According to r²SCAN, Na2Ca3Ta2O9 [R32, #155] has a unit cell volume (hexagonal axes, Z = 3) of 672.0 Å³.

At the r²SCAN level, KCr3As3 [P2_1/m, #11] shows a unit cell volume (Z = 2) of 324.5 Å³.

According to r2SCAN+rVV10, Mn2NbTe3 [P21/m] has a unit cell volume of 320.2 Å³ and a number of atoms in the cell of 12.

At the LDA level, In2ScAl2N5 [R3m, #160] shows a unit cell volume (hexagonal axes) of 387.4 Å³ and a number of atoms in the cell of 30.

At the rigid-ion Morse (force field) level, tetralithium orthosilicate [Cmcm, #63] shows a unit cell volume of 332.3 Å³, a number of formula units Z of 4 and a volume per atom of 9.229 Å³.

At the r²SCAN level, YCuTe2 [P2/m, #10] shows a unit cell volume of 224.3 Å³ and a number of atoms in the cell of 8.

According to MACE-MPA-0 (machine-learned potential), CoAg5 [P4/mmm, #123] has a unit cell volume (6 atoms) of 101.3 Å³.

According to GGA-PBE, MoCo2 [Fd-3m, #227] (remark: doubtful) has a unit cell volume (Z = 8) of 289.6 Å³ and a volume per atom of 12.07 Å³.

According to rigid-ion Morse (force field), SnSi3O8 [C2] has a unit cell volume of 354.6 Å³, a number of formula units Z of 2 and a volume per atom of 14.77 Å³.

At the HSE06+D3 level, aluminum antimonide [F-43m, #216] shows a unit cell volume (Z = 4) of 225.7 Å³ and a volume per atom of 28.21 Å³.

According to r2SCANh, antiperovskite Ca3SnO [Pm-3m, #221] has a unit cell volume of 111.8 Å³ and a number of formula units Z of 1.

At the GGA-PBEsol level, Na2PbHfSe4 [P2/m] shows a unit cell volume of 199.3 Å³ and a number of atoms in the cell of 8.

At the PET-MAD-S 1.6 (machine-learned potential) level, bronze-phase titania shows a unit cell volume (24 atoms) of 285.0 Å³.

According to r2SCANh, Mg2Ga2(CN2)5 [C2/c, #15] has a unit cell volume (Z = 4) of 845.1 Å³.

According to rigid-ion Morse (force field), BaSi4O9 [P-6c2] has a unit cell volume (Z = 2) of 362.1 Å³.

At the GGA-PBEsol level, Hf3Rh2CuGaAl2 [Amm2, #38] shows a unit cell volume of 292.3 Å³ and a number of formula units Z of 2.